Simulation summary

r²SCAN predicts that Sr2MgPt4In3 (space group #115) has a mean Bader charge (Sr) of 1.45 e, a mean Bader charge (Mg) of 1.52 e, a mean Bader charge (Pt) of -1.46 e and a mean Bader charge (In) of 0.48 e.

r²SCAN gives Sc2Zr4In3C3 (space group #15) a mean Bader charge (Sc) of 1.60 e, a mean Bader charge (Zr) of 1.62 e, a mean Bader charge (In) of -0.99 e and a mean Bader charge (C) of -2.23 e.

r²SCAN predicts that Ca4Rh3 (space group #15) has a mean Bader charge (Ca) of 1.26 e and a mean Bader charge (Rh) of -1.68 e.

r²SCAN gives Ca4YZn5 (space group #123) a mean Bader charge (Ca) of 1.29 e, a mean Bader charge (Y) of 1.48 e and a mean Bader charge (Zn) of -1.33 e.

r²SCAN gives Pd5AuIn6 (space group #65) a mean Bader charge (Pd) of -0.60 e, a mean Bader charge (Au) of -0.83 e and a mean Bader charge (In) of 0.64 e.

r²SCAN gives NpSiH (space group #63) a mean Bader charge (Np) of 1.46 e, a mean Bader charge (Si) of -0.86 e and a mean Bader charge (H) of -0.61 e.

r2SCAN+U+rVV10 predicts that RbCuBr3 (space group #139) has a mean Bader charge (Rb) of 0.87 e, a mean Bader charge (Cu) of 0.70 e and a mean Bader charge (Br) of -0.52 e.

r²SCAN gives SrFeGe (space group P4/nmm) a mean Bader charge (Sr) of 1.29 e, a mean Bader charge (Fe) of 0.17 e and a mean Bader charge (Ge) of -1.46 e.

r2SCAN+U+rVV10 gives KMnCrCl6 (space group #163) a mean Bader charge (K) of 0.88 e, a mean Bader charge (Mn) of 1.46 e, a mean Bader charge (Cr) of 1.68 e and a mean Bader charge (Cl) of -0.67 e.

r²SCAN gives BaNiIrZn (space group #160) a mean Bader charge (Ba) of 1.26 e, a mean Bader charge (Ni) of -0.20 e, a mean Bader charge (Ir) of -1.15 e and a mean Bader charge (Zn) of 0.09 e.

r²SCAN predicts that CaHgO2 (space group #166) has a mean Bader charge (Ca) of 1.60 e, a mean Bader charge (Hg) of 0.79 e and a mean Bader charge (O) of -1.20 e.

r²SCAN gives LaRh3B2 (space group P6/mmm) a mean Bader charge (La) of 1.49 e, a mean Bader charge (Rh) of -0.41 e and a mean Bader charge (B) of -0.14 e.

r2SCAN+rVV10 predicts that CsSrI3 (space group Cmcm) has a mean Bader charge (Cs) of 0.82 e, a mean Bader charge (Sr) of 1.55 e and a mean Bader charge (I) of -0.79 e.

r2SCAN+U gives TlSrPuCl6 (space group #163) a mean Bader charge (Tl) of 0.81 e, a mean Bader charge (Sr) of 1.64 e, a mean Bader charge (Pu) of 2.07 e and a mean Bader charge (Cl) of -0.75 e.

r²SCAN gives MnAu5Zn4 (space group P4/mmm) a mean Bader charge (Mn) of 1.00 e, a mean Bader charge (Au) of -0.69 e and a mean Bader charge (Zn) of 0.62 e.

r²SCAN gives RhPd3B2 (space group #12) a mean Bader charge (Rh) of -0.21 e, a mean Bader charge (Pd) of -0.10 e and a mean Bader charge (B) of 0.25 e.

r²SCAN predicts that Ca7Ag2Au2 (space group #44) has a mean Bader charge (Ca) of 1.28 e, a mean Bader charge (Ag) of -2.26 e and a mean Bader charge (Au) of -2.23 e.

r2SCAN+rVV10 gives C24H32CuN4O6 (space group #2) a mean Bader charge (N) of -1.33 e, a mean Bader charge (H) of 0.14 e, a mean Bader charge (Cu) of 1.18 e, a mean Bader charge (C) of 0.30 e and a mean Bader charge (O) of -1.26 e.

r²SCAN gives BaAuScS3 (space group #11) a mean Bader charge (Ba) of 1.49 e, a mean Bader charge (Au) of -0.01 e, a mean Bader charge (Sc) of 1.87 e and a mean Bader charge (S) of -1.12 e.

r²SCAN gives Na3B20 (space group #65) a mean Bader charge (Na) of 0.88 e and a mean Bader charge (B) of -0.13 e.

r²SCAN predicts that yttrium(III) selenite (space group #176) has a mean Bader charge (Y) of 2.33 e, a mean Bader charge (Se) of 2.12 e and a mean Bader charge (O) of -1.23 e.

r²SCAN predicts that Sc4GaTe2Se (space group #10) has a mean Bader charge (Sc) of 1.56 e, a mean Bader charge (Ga) of -1.99 e, a mean Bader charge (Te) of -1.36 e and a mean Bader charge (Se) of -1.52 e.

r²SCAN gives PdAu2Sn4 (space group #12) a mean Bader charge (Pd) of -0.64 e, a mean Bader charge (Au) of -0.86 e and a mean Bader charge (Sn) of 0.59 e.

r²SCAN predicts that potassium metagallate (space group #61) has a mean Bader charge (K) of 0.84 e, a mean Bader charge (Ga) of 1.91 e and a mean Bader charge (O) of -1.37 e.

r²SCAN gives diuranium trinitride (space group #164) a mean Bader charge (U) of 2.29 e and a mean Bader charge (N) of -1.52 e.

r²SCAN gives LaYCoCu (space group Amm2) a mean Bader charge (La) of 1.07 e, a mean Bader charge (Y) of 1.45 e, a mean Bader charge (Co) of -1.29 e and a mean Bader charge (Cu) of -1.24 e.

r2SCAN+rVV10 gives C16H12Cl2O3 (space group #9) a mean Bader charge (C) of 0.15 e, a mean Bader charge (H) of 0.13 e, a mean Bader charge (O) of -1.18 e and a mean Bader charge (Cl) of -0.23 e.

r²SCAN predicts that MgNi2Ga2 (space group #127) has a mean Bader charge (Mg) of 1.55 e, a mean Bader charge (Ni) of -0.69 e and a mean Bader charge (Ga) of -0.09 e.

r²SCAN predicts that Ca2RuIr3Si4 (space group #115) has a mean Bader charge (Ca) of 1.43 e, a mean Bader charge (Ru) of -0.91 e, a mean Bader charge (Ir) of -2.07 e and a mean Bader charge (Si) of 1.06 e.

r²SCAN predicts that Ba3Pd4In2 (space group #12) has a mean Bader charge (Ba) of 1.19 e, a mean Bader charge (Pd) of -0.90 e and a mean Bader charge (In) of 0.00 e.

r2SCAN+rVV10 predicts that Ba2MnZrTe5 (space group Cmc21) has a mean Bader charge (Ba) of 1.40 e, a mean Bader charge (Mn) of 0.91 e, a mean Bader charge (Zr) of 1.83 e and a mean Bader charge (Te) of -1.11 e.

r2SCAN+rVV10 predicts that Cs2AgSnCl6 (space group #139) has a mean Bader charge (Cs) of 0.88 e, a mean Bader charge (Ag) of 0.67 e, a mean Bader charge (Sn) of 1.62 e and a mean Bader charge (Cl) of -0.68 e.